First-principles data

At the DFT-PBEsol level, V2Ti2O7 (space group C2/m) shows a V/N of 11.9 Å^3/atom.

At the DFT-HSE06 level, Ru on In's site in bixbyite In2O3 (space group Ia-3) (site 8a at 0 0 0) shows a free-to-bound emission linewidth at 300 K (electron capture in charge state +2) of 0.54 eV.